With DFT (r2SCAN), we obtain for Ag2Pd2Al3 (Imm2) a cell volume of 216.3 Å³ and a number of formula units Z of 2.
Calculations on Bi2Te2O7 (C2/m) with DFT (PBEsol) yield a volume of the unit cell of 357.4 Å³, a number of atoms in the cell of 22 and a volume per atom of 16.25 Å³.
With DFT (r2SCAN), we obtain for UMnB4 (Pbam) a unit cell volume (Z = 4) of 236.9 Å³.
Calculations on Ge3SeTe2 (P3m1) with hybrid DFT (HSE06) yield a volume of the conventional unit cell of 156.1 Å³, a number of atoms in the cell of 6 and a volume per atom of 26.02 Å³.
With DFT (r2SCAN), we obtain for Sr5N2Se2 (C2/m) a volume of the conventional unit cell (Z = 2) of 476.2 Å³ and a volume per atom of 26.46 Å³.
With DFT (PBE), we obtain for NiP2 (P21/c) a cell volume (Z = 6) of 247.0 Å³.
With rVV10, we obtain for ZnSn3O4 (P4mm) a conventional cell volume (8 atoms) of 144.9 Å³ and a volume per atom of 18.11 Å³.
Calculations on Co3Ag3Sn2 (Pmm2) with DFT (PBEsol) yield a cell volume V of 123.0 Å³, a number of formula units Z of 1 and a volume per atom of 15.37 Å³.